Calculated properties

Compound	Symmetry	Theory	Remark	Result
CaSc₂Ge₂	P4mm	PET-OMAD-S (machine-learned potential)	-	volume of the unit cell 146.3 Å³; number of atoms in the cell 5
LaP (lanthanum monophosphide)	P6₃/mmc	r2SCAN	-	volume of the conventional unit cell 227.2 Å³; number of formula units Z 4; volume per atom 28.40 Å³
ordered Sn₀.₅Ge₀.₅Te	R3̄m	PBE	-	volume of the conventional unit cell (hexagonal axes, 12 atoms) 356.8 Å³; volume per atom 29.73 Å³
Pb₃Zn₃V₂PoO₁₄	P321	r2SCAN	-	volume of the unit cell (23 atoms) 339.0 Å³
V4InC3	P63/mmc	MACE-MPA-0 (machine-learned potential)	-	volume of the unit cell 176.7 Å³; number of formula units Z 2
SnMo₂O₆	P2₁/c	r2SCAN+U+rVV10	-	volume of the unit cell 210.2 Å³; number of formula units Z 2
CsCl-type nickel monosilicide	-	PBEsol	-	volume of the conventional unit cell (2 atoms) 22.08 Å³
Hf₂MgC	Cmcm	PBEsol	-	unit cell volume 276.2 Å³; number of formula units Z 4
C₁₀H₁₀Cl₂CdN₆O₂	P1̄	PET-OMat-S+D3(BJ) (machine-learned potential)	-	unit cell volume (31 atoms) 333.6 Å³
TiVAs	P4/nmm	PBEsol	-	unit-cell volume 86.48 Å³; number of formula units Z 2; volume per atom 14.41 Å³
Ga2Al2SbAs3	P-4m2	SCAN	-	cell volume (8 atoms) 194.5 Å³; volume per atom 24.31 Å³
rock-salt PbTe	Fm-3m	MS2	-	cell volume V 268.2 Å³; number of atoms in the cell 8
Tb₂B	R3̄m	PBEsol	-	cell volume (hexagonal axes, Z = 3) 209.5 Å³; volume per atom 23.28 Å³
ErFe₆Al₆	Immm	r2SCAN	-	unit-cell volume 365.6 Å³; number of atoms in the cell 26
scheelite-type LuVO4	I41/a	r2SCAN	-	cell volume V 271.4 Å³; number of atoms in the cell 24; volume per atom 11.31 Å³
wurtzite aluminium arsenide	-	PBEsol	-	cell volume V 91.35 Å³; number of atoms in the cell 4
LiPa₂Ru₄Sn	P4/mmm	r2SCAN	-	cell volume V (8 atoms) 140.8 Å³; volume per atom 17.60 Å³
La3SnI3	I4132	r2SCAN+rVV10	-	cell volume 2153 Å³; number of atoms in the cell 56
KAg₂SbSe₄	I4̄2m	HSE06	-	volume of the unit cell 476.1 Å³; number of formula units Z 2; volume per atom 29.75 Å³
frohbergite (iron ditelluride)	-	PBEsol	-	volume of the unit cell (6 atoms) 123.8 Å³
Be₄FeSn	F4̄3m	B1WC	-	conventional cell volume (Z = 4) 231.9 Å³
BaCu₂H	P3m1	r2SCAN	-	volume of the unit cell (4 atoms) 77.96 Å³
Sc₃Hf₂AlRh₆	Immm	PBEsol	-	volume of the unit cell (24 atoms) 382.8 Å³
rutile-type ruthenia	-	LDA	-	volume of the unit cell 60.18 Å³; number of formula units Z 2
MgLaPdSi₂	I4̄m2	HSE12+SOC	-	conventional cell volume (10 atoms) 191.7 Å³
AlH₃ (aluminum trihydride)	R3̄c	r2SCAN	-	unit cell volume (hexagonal axes, Z = 6) 200.2 Å³
TiMo₃N₄	P3̄m1	N12	-	unit cell volume (Z = 1) 77.07 Å³
half-Heusler TiNiPb	-	PBEsol	-	unit cell volume (12 atoms) 212.3 Å³; volume per atom 17.69 Å³
LaZnGe	P4/nmm	PBEsol	-	unit cell volume (Z = 2) 138.9 Å³; volume per atom 23.15 Å³
CaCo₂PAs	I4mm	MACE-MPA-0 (machine-learned potential)	doubtful: it relaxed to a cell whose proportions differ from the given one's by over 8%	unit cell volume 160.3 Å³; number of atoms in the cell 10
Sc₄BiS₃	I4/mmm	r2SCAN	-	unit cell volume 325.9 Å³; number of formula units Z 2
Nb₇Co₆	R3̄m	PBE	-	unit cell volume (hexagonal axes, 39 atoms) 557.4 Å³